formula, symmetry, method, theoretical single-layer band gap [eV]
C5H7N2O3PZn, P2_1/c, HSE, 4.21